Computed values

PET-MAD-S 1.6+D3(BJ) (machine-learned potential) gives cubic Ba2 O6 Se1 Zn1 (space group #225) (+1.2% biaxial strain parallel to (001)) a wavenumber of the lowest-lying optical phonon at the Brillouin zone centre (negative if imaginary) of 104.1 cm⁻¹.